DFT results

Crystal & Symmetry & Method & Mean distance between the selenium site and the 10 closest atoms [Å] \\
\hline
K2H2Se & C2/c & hybrid DFT (HSE06) & 3.364 \\